Task: estimate the PET-MAD-S 1.6 (machine-learned potential) result for tetragonal Cd₂PbSSeTe [I4mm].
Answer: volume 26.2 Å³ per atom

Task: estimate the BEEF-vdW result for tetragonal Ti₄TaC₅ [I4/m].
Answer: density of states within about 0.2 eV of the Fermi level 0.228 states/eV per atom